Task: estimate the r2SCAN+rVV10, from the Fermi surface result for Ho2CuSb4 (Amm2).
Answer: directionally averaged Drude plasma energy 4.11 eV

Q: What does r2SCAN+rVV10, from the Fermi surface give for Th₂RbSe₆ (#71)?
A: The directionally averaged Drude plasma energy is 3.99 eV.

Q: What does r2SCAN, from the Fermi surface give for MnRbSe₂ (#119)?
A: The directionally averaged Drude plasma energy is 2.28 eV.

Task: estimate the r2SCAN+rVV10, from the Fermi surface result for Mo₃BaSe₃ (#176).
Answer: directionally averaged Drude plasma energy 2.63 eV

Q: What does r2SCAN, from the Fermi surface give for Ta2NbSe2 (I4/mmm)?
A: The directionally averaged Drude plasma energy is 4.43 eV.

Q: What does r2SCAN, from the Fermi surface give for InTiZrN (#164)?
A: The directionally averaged Drude plasma energy is 2.85 eV.

Q: What does r2SCAN, from the Fermi surface give for FeMoV (#107)?
A: The directionally averaged Drude plasma energy is 3.21 eV.

Q: What does r2SCAN, from the Fermi surface give for Ti₄BaS₈ (#166)?
A: The directionally averaged Drude plasma energy is 2.39 eV.

Q: What does r2SCAN, from the Fermi surface give for CuTiBaAs₂ (#119)?
A: The directionally averaged Drude plasma energy is 2.17 eV.

Q: What does r2SCAN+rVV10, from the Fermi surface give for K2Mo3S3 (P-6m2)?
A: The directionally averaged Drude plasma energy is 2.37 eV.

Task: estimate the r2SCAN+rVV10, from the Fermi surface result for Pd3Tl2Bi (P6/mmm).
Answer: directionally averaged Drude plasma energy 5.44 eV

Q: What does r2SCAN, from the Fermi surface give for Tc₂Ti (#139)?
A: The directionally averaged Drude plasma energy is 5.64 eV.

Task: estimate the r2SCAN+rVV10, from the Fermi surface result for Ti₂CSb₂ (#139).
Answer: directionally averaged Drude plasma energy 3.23 eV

Q: What does r2SCAN+rVV10, from the Fermi surface give for NdYSbTe3 (Pmm2)?
A: The directionally averaged Drude plasma energy is 4.87 eV.